crystal & symmetry & system & theory & lattice thermal conductivity in its best direction at 100 K by the Boltzmann equation in r2SCAN [W/(m K)] & mean lattice thermal conductivity with one isotope of each element at 100 K by the Boltzmann equation in r2SCAN [W/(m K)] & share of the heat-carrying phonons' scattering that is by four-phonon collisions at 100 K by the Boltzmann equation in r2SCAN [%] & free path beyond which half of the heat is carried at 100 K by the Boltzmann equation in r2SCAN [nm] & lattice thermal conductivity along a at 100 K by the Boltzmann equation in r2SCAN [W/(m K)] & lattice thermal conductivity along b at 100 K by the Boltzmann equation in r2SCAN [W/(m K)] \\
\hline
Rb2SiS3 & C2/m & temperature: 100 & r²SCAN & 2.24 & 1.77 & 10.5 & 34.2 & 1.61 & 2.24 \\